DFT results

When amorphous Ga13Se87 is calculated with r²SCAN with HSE06's shift (remark: a learned potential made the glass), the n(1550 nm) is 2.690.
When amorphous Ge–Sb–Te (17 at.% Ge, 8 at.% Sb and 75 at.% Te) is calculated with r²SCAN with HSE06's shift (remark: a learned potential made the glass), the n(1550 nm) is 4.624.
We ran r²SCAN with HSE06's shift on amorphous Ge–Sb–Te–S (7 at.% Ge, 10 at.% Sb, 70 at.% Te and 13 at.% S) (remark: a learned potential made the glass) and found that its n(1550 nm) is 4.420.
We ran r²SCAN with HSE06's shift on amorphous Ge–Se–S (9 at.% Ge, 81 at.% Se and 10 at.% S) (remark: a learned potential made the glass) and found that its n(1550 nm) is 2.553.
When amorphous Ge–Sb–Te (20 at.% Ge, 49 at.% Sb and 31 at.% Te) is calculated with r²SCAN with HSE06's shift (remark: a learned potential made the glass), the n(1550 nm) is 5.728.
When amorphous gallium-germanium-antimony-tellurium (30 at.% Ga, 20 at.% Ge, 20 at.% Sb and 30 at.% Te) is calculated with r²SCAN with HSE06's shift (remark: a learned potential made the glass), the n(1550 nm) is 4.480.
We ran r²SCAN with HSE06's shift on amorphous Ge–Te–Se (48 at.% Ge, 14 at.% Te and 38 at.% Se) (remark: a learned potential made the glass) and found that its n(1550 nm) is 3.737.
When amorphous Ge–As–Sb–Te (37 at.% Ge, 24 at.% As, 8 at.% Sb and 31 at.% Te) is calculated with r²SCAN with HSE06's shift (remark: a learned potential made the glass), the n(1550 nm) is 4.762.
We ran r²SCAN with HSE06's shift on amorphous Ge–Se–S (39 at.% Ge, 53 at.% Se and 8 at.% S) (remark: a learned potential made the glass) and found that its n(1550 nm) is 2.721.